Simulation summary

Bi6CoO8(SO4)2 (C2) by r²SCAN+U → shear modulus 27.2 GPa, Young's modulus 69.5 GPa, Poisson ratio 0.28, density 7.48 g/cm³, hydrostatic bulk modulus 50.3 GPa, universal anisotropy index 0.50